First-principles data

r²SCAN gives a-Si0.78Sc0.22O1.89 (remark: a learned potential made the glass) a formation energy E_f of -3.042 eV/atom. r²SCAN+D3 gives a-Ge8Sb16Se71Si5 (remark: a learned potential made the glass) a formation energy E_f of -0.162 eV/atom. r²SCAN gives a-SiTaLaOxNy (Si:Ta:La = 52:37:11, O:N = 74:26) (remark: a learned potential made the glass) a formation energy E_f of -2.461 eV/atom.